{"formula": "Ti2Ir2SiGe", "sg": "Pmn21, orthorhombic", "xc": "SevenNet-l3i5 (machine-learned potential)", "unit cell volume [Å³]": 181.9, "number of atoms in the cell": 12}
{"formula": "IrGa", "sg": "Pnma, orthorhombic", "xc": "r2SCAN", "unit cell volume [Å³]": 118.8, "number of formula units Z": 4}
{"formula": "KSc2F7", "sg": "Cmmm", "xc": "r2SCAN", "unit cell volume [Å³]": 279.0, "number of formula units Z": 2}
{"formula": "TiNbC2", "sg": "P4/mmm, tetragonal", "xc": "PBEsol", "unit cell volume (4 atoms) [Å³]": 41.98}